Calculations on Br6CsHgLa [P312, No. 149] (under an applied pressure of 1 GPa) with SevenNet-0 (machine-learned potential) yield a volume of 41 A^3/atom. With r2SCAN+D4, we obtain for C2F6Te2 [P2_1/c, No. 14] a shear modulus of elasticity of 4 GPa and an E-modulus of 9 GPa. With r²SCAN, we obtain for GeNb3Ru4 [R-3m, No. 166] a L* of 81, a CIELAB a* of 1, a b* value of 1 and a C* value in CIELAB color space of 2. With r2SCAN+rVV10, we obtain for Br2Cs4PdTe2 [Cmmm, No. 65] a net magnetization of 0.0 μ_B/atom. Calculations on Mg3TaRh4 [Pmmm] with r²SCAN yield a density of states at the Fermi energy including spin-orbit interaction of 0.33 per eV per atom and a spin-orbit-corrected cohesive energy E_coh of 4.84 eV/atom. With r²SCAN, we obtain for Ba2BiMgO6 [Fm-3m, No. 225] an O 2p electron count per atom (filled states) of 5.2 and an occupied O 2p band center relative to the Fermi level of -1.51 eV. Calculations on ammonium tetrafluorogallate (NH4GaF4) [I4/mcm, No. 140] with HSE yield a theoretical VBM–CBM gap of 7.8 eV. Calculations on GaNb2Pt [P4/mmm, No. 123] with r²SCAN yield an energy width ΔE of the hyperbolic window of 0.00 eV and a mean imaginary dielectric constant ε₂ due to interband transitions at wavelengths of 800 to 2500 nm of 52. Calculations on niobium gallium carbide MAX phase [P6_3/mmc, No. 194] with r²SCAN yield a DOS at EF of 0.43 per eV per atom. With r2SCAN+rVV10, we obtain for cubic CuI (100) on top of cubic CdS (100), lattice match 2 (remark: not checked against measurements) a valence band offset (CuI relative to CdS) of 2.08 eV and a conduction band offset (CuI relative to CdS) of 2.10 eV. Calculations on O13Pb4SbSn2Ta (101) [P2_1, No. 4] with r²SCAN yield a surface energy of 0.9 J/m². With r2SCAN+rVV10, we obtain for Mn2Se8Zr3 [C2/m, No. 12] an AFM ordering temperature (TN) of 44 K, a mean-field ordering temperature of 65 K, a Weiss constant θ of -76 K, a bandwidth of the spin-wave dispersion of 7.3 meV, a highest magnon speed of 5.4 km s⁻¹ and a lowest magnon propagation speed of 1.6 km s⁻¹.